HfZrSi2 (space group P4/mmm), (110) surface, 10.6 Å film | r2SCAN | vacuum work function: 4.49 eV
kesterite copper zinc tin selenide (110) surface, Se termination above CuZn | r2SCAN | vacuum work function: 5.49 eV
perovskite-type YRh3B (space group Pm-3m) | r2SCAN | mean Rh spin magnetic moment including the spin polarization it induces: 0.18 μ_B
Pd3Ag2 (space group R-3m) | r2SCAN | incompressibility: 148 GPa
HfTi2Ru (space group Immm) | r2SCAN | Ti–Ru nearest-neighbor distance: 2.63 Å | Hf–Ru nearest-neighbor distance: 2.79 Å
CaFeIn3O4 (space group R-3m) | r2SCAN | net spin moment: 0.33 μ_B/atom
tetragonal BeCd4Se5 (space group I-4) | r2SCAN+rVV10 shifted to the HSE06 gap | long-wavelength refractive index: 2.48 | ε∞: 6.14 | RI at 589 nm: 2.77 | zero-frequency electronic birefringence Δn(0): 0.011 | refractive-index anisotropy at 589 nm: 0.023 | direct absorption onset at α = 1 μm⁻¹: 2.00 eV
rhombohedral ZnInGaO4 (IGZO) (space group R3m), niobium at the zinc position (Nb(Zn)) | r2SCAN with HSE06 band edges (remark: further charges may be stable) | zero-phonon line for hole capture in charge state +2: 2.37 eV | Franck–Condon relaxation energy on hole trapping by the +2 charge state: 0.97 eV | mean phonon energy ħω for hole capture at q = +2: 72 meV | lower-bound Huang-Rhys factor for capture of a hole by the defect with charge +2: 13.5
tetragonal CuFeSe2 (copper iron diselenide) (space group P-42m) | revTPSS (remark: in its own antiferromagnetic order) | net spin moment: 0.00 μ_B/atom
monoclinic MgN2H6I2 (space group C2/m) | r2SCAN with spin–orbit coupling | hole-band spin splitting: 0.00 meV | valence-band linear Rashba/Dresselhaus spin-splitting coefficient: 0.00 eV Å | spin-splitting energy ΔE (CB): 0.00 meV | conduction band spin splitting parameter αc: 0.00 eV Å
rhombohedral RuCsCl6 (space group R-3m) | r2SCAN with spin–orbit coupling | Cl orbital moment for magnetization along the c axis: 0.006 μ_B
monoclinic AuPd (space group P2/m) | r2SCAN | 400–700 nm absorption cross section per volume of a sphere in water in the small-particle limit: 19 μm²/μm³ | 700–1350 nm absorption cross section per volume of a sphere in water in the small-particle limit: 5.1 μm²/μm³